Calculated properties

With HSE12s, we obtain for the (100) surface of Sc2S2Se [Immm] (11.1 Å film) a surface EA of 3.57 eV. With HSE06, we obtain for GaSiTe [R-3m] a calculated E_gap of 1.17 eV. Calculations on AgAl7 [P-1] with PBEsol yield a V/N of 16.3 A^3/atom. Calculations on RuPo2 [Pa-3] with HSE06 yield a calculated E_gap of 0.61 eV. Calculations on holes in CuScOSe [P4/nmm] with r2SCAN+SOC yield a Seebeck coefficient α for a doping density of 1e+18/cm³ at 600 K of 713 μV K⁻¹, a Seebeck coefficient α for a doping density of 1e+19/cm³ at 600 K of 515 μV K⁻¹, a Seebeck coefficient α for a doping density of 1e+20/cm³ at 600 K of 320 μV K⁻¹ and a Seebeck coefficient α for a doping density of 1e+21/cm³ at 600 K of 139 μV K⁻¹. With r2SCAN, we obtain for full-Heusler LuNi2Sn a volume-normalized absorption cross section of a small nanosphere in water (400–700 nm) of 20 μm²/μm³ and a volume-normalized absorption cross section of a small nanosphere in water (700–1350 nm) of 5.7 μm²/μm³. Calculations on the (100) surface of GdNiO3 [Pnma] (8.2 Å film) with PBEsol yield a surface ionisation energy of 5.54 eV. With r2SCAN+U, we obtain for K3Ni2SbO6 [C2/m] an effective electron mass at 4° to the ab-plane normal of 0.50 m₀ and an electron effective mass perpendicular to that direction of 0.40 m₀. Calculations on Sc3Ni2PdSn3 [P-62m] with r2SCAN yield an unscreened free-carrier plasma energy ħω_p of 2.89 eV, a smallest eigenvalue of the unscreened plasma frequency tensor of 0.97 eV, a ħω of the lowest plasmon of 14.62 eV, a fraction of incident sunlight absorbed by an opaque specimen of 45 %, a fraction of daylight transmitted by a 10-nm-thick film of 19 % and a width of the energy range where the principal components of Re ε differ in sign of 0.32 eV. Calculations on Y12Cu5Bi intermetallic [Immm] with r2SCAN yield a (ρλ)_max (worst transport axis) of 44.5 ×10⁻¹⁶ Ω m² and a current spin polarization of 16 %. With Stillinger-Weber (force field), we obtain for Cd4SeTeS2 [Amm2] a transverse sound velocity v_t of the polycrystalline aggregate of 2.400 km s⁻¹ and a θ_D from elastic constants of 262.5 K. Calculations on strontium lanthanum chromium oxide (Sr3LaCr2O8) [Amm2] with r2SCAN+U yield a C11 of 280 GPa, a C12 of 95.3 GPa, a C13 of 88.1 GPa, a C22 of 273 GPa, a C23 of 85.1 GPa and a C33 of 271 GPa. Calculations on Li3Fe2(PO4)3 [R-3] with r2SCAN+U yield a Curie temperature of 32 K, a magnetic ordering temperature in the mean-field approximation of 41 K, a Weiss constant θ of -49 K and an energy width of the spin-wave spectrum of 4.4 meV. Calculations on R-3m CsICl2(11-20) on R-3m Sb2Te3(0001) with r2SCAN+rVV10 with HSE06 band edges yield a band offset VBM(CsICl2) − VBM(Sb2Te3) of -1.65 eV and a band offset CBM(CsICl2) − CBM(Sb2Te3) of 1.35 eV. With r2SCAN with HSE06 band edges, we obtain for substitutional europium on the calcium site in strontium calcium silicide (SrCaSi) [Pnma] a N_unpaired (q = +1) of 6 and a N_unpaired (q = 0) of 7. Calculations on Y2C2Te [C2/c] with r2SCAN yield an interband contribution to ε_2 at 3 eV of 6.8 and an interband contribution to ε_2 at 5 eV of 7.1.